formula & space group & method & result \\
\hline
Hf3OS5 & P21/m & r2SCAN+rVV10 & unit-cell volume 374.6 Å³; number of formula units Z 2; volume per atom 20.81 Å³ \\
V$_{2}$WNi & P4/mmm & HSE06 & unit-cell volume 52.52 Å³; number of atoms in the cell 4 \\